Computed values

B2AlN3 (I-4m2, #119) by rSCAN -> unit cell volume 87.01 Å³, number of atoms in the cell 12
Ba2CaH6 (Fm-3m) by r²SCAN -> unit cell volume (36 atoms) 614.9 Å³
CoFeCaO4 (Pmmn, #59) by PBE+U -> unit cell volume 327.9 Å³, number of formula units Z 4
CaMnTe2 (P-3m1) by r²SCAN+rVV10 -> unit cell volume 112.7 Å³, number of atoms in the cell 4